DFT results

| Formula | Space group | Functional | Remark | Result |
|---|---|---|---|---|
| tetragonal Al₂PtSrSi | I4mm | r²SCAN | - | conventional cell volume 196.3 Å³; number of formula units Z 2 |
| triclinic Sc₂Y₅La₂ | P1̄ | r²SCAN | - | conventional cell volume 292.3 Å³; number of formula units Z 1 |
| K7La5H2O10 | P-3m1 | r²SCAN | - | conventional cell volume 454.6 Å³; number of formula units Z 1 |
| monoclinic Ti₂ZrPb₃O₉ | Pm | MACE-MPA-0 (machine-learned potential) | - | conventional cell volume 221.9 Å³; number of atoms in the cell 15 |
| CCTO (calcium copper titanate) | - | r2SCAN+U | - | conventional cell volume 405.2 Å³; number of formula units Z 2 |
| orthorhombic Co₃BaO₆ | Cmcm | r2SCAN+rVV10 | - | conventional cell volume (Z = 4) 498.4 Å³ |
| tetragonal Ni₂PdCuGe₂ | P4mm | MACE-MPA-0 (machine-learned potential) | - | conventional cell volume 81.85 Å³; number of atoms in the cell 6 |
| InSi2N | P63/mmc | MACE-MPA-0 (machine-learned potential) | doubtful: it relaxed to a cell whose proportions differ from the given one's by over 8% | conventional cell volume 140.8 Å³; number of atoms in the cell 8 |
| rhombohedral Zn₂Li₇P | R3m | GGA-PBEsol | - | conventional cell volume (hexagonal axes, 30 atoms) 422.7 Å³; volume per atom 14.09 Å³ |
| rock-salt silver bromide | - | GGA-PBE | - | conventional cell volume (8 atoms) 199.3 Å³ |
| Pd3Au2Cd | P-3m1 | r²SCAN | - | conventional cell volume (Z = 1) 98.64 Å³; volume per atom 16.44 Å³ |
| Nb4Ni | Fmmm | PET-OMat-S (machine-learned potential) | - | conventional cell volume (20 atoms) 336.2 Å³ |
| Pb3CrO6 | Cmc21 | r2SCAN+U | - | conventional cell volume (40 atoms) 693.6 Å³; volume per atom 17.34 Å³ |
| monoclinic CsSb₂Se₄ | C2/m | r²SCAN | - | conventional cell volume 1079 Å³; number of formula units Z 4 |
| tetragonal TaZrScO₆ | P4₂nm | SevenNet-0 (machine-learned potential) | - | conventional cell volume 226.2 Å³; number of formula units Z 2; volume per atom 12.57 Å³ |
| 2H-indium arsenide | - | LAK | - | conventional cell volume 120.0 Å³; number of atoms in the cell 4 |